compound	Sommerfeld coefficient (experimental) [mJ/(mol K²)]
CePtIn	699
CeAl3 (below 1 K, heavy fermion)	1620
CeAl2Ga2	80
CePd2Si2	131
CePt5 (approximate, low-temperature value, magnetically ordered state)	50
MoC0.5 (β, hexagonal)	2.9
YbAgCu4	210
TaC0.47 (C6)	1.2
Zr (normal state)	2.9
Na (rough value)	1.5
Na	1.5
Zn	0.59